anisotropic Eliashberg theory in r2SCAN run on CuZr₂Si₄ in Cmcm, No. 63 finished: superconducting transition temperature from anisotropic Eliashberg theory with the r2SCAN functional = 0.0 K
anisotropic Eliashberg theory in r2SCAN run on Ti2Cu2Be15 in R-3m finished: superconducting transition temperature from anisotropic Eliashberg theory with the r2SCAN functional = 0.0 K